Computed values

| formula | space group | theory | result |
|---|---|---|---|
| rhombohedral Hf₅In₂N₃ | No. 166 | GGA-PBEsol | unit cell volume (hexagonal axes) 459.1 Å³; number of formula units Z 3 |
| orthorhombic MgLaScZrO | No. 47 | GGA-PBEsol | unit cell volume (Z = 1) 100.3 Å³ |
| orthorhombic KNa₂P | No. 59 | PET-OMat-S (machine-learned potential) | unit cell volume (Z = 2) 230.1 Å³ |
| orthorhombic MnF₃ | No. 62 | r2SCAN+U+rVV10 | unit cell volume (16 atoms) 200.5 Å³ |
| rhombohedral NiIr | No. 166 | r²SCAN | unit cell volume (hexagonal axes) 152.5 Å³; number of atoms in the cell 12 |
| orthorhombic HfZrN | No. 65 | GGA-PBEsol | unit cell volume 184.9 Å³; number of atoms in the cell 12; volume per atom 15.41 Å³ |
| monoclinic In₃GaP₄ | No. 6 | r²SCAN | unit cell volume 194.5 Å³; number of formula units Z 1 |
| Ir4Mg3Si | Fmmm | HSE | unit cell volume (Z = 4) 444.5 Å³; volume per atom 13.89 Å³ |
| gray tin (Sn) | - | GFN1-xTB (tight binding) | unit cell volume (8 atoms) 275.5 Å³ |
| tetragonal Au₂CdGeTe₄ | No. 82 | HSE | unit cell volume 505.0 Å³; number of formula units Z 2; volume per atom 31.57 Å³ |
| Cu3PSe2S2 | Pmn21 | r2SCANh | unit cell volume 299.8 Å³; number of formula units Z 2 |
| tetragonal Sc₂Re | No. 140 | r²SCAN | unit cell volume 247.1 Å³; number of atoms in the cell 12; volume per atom 20.59 Å³ |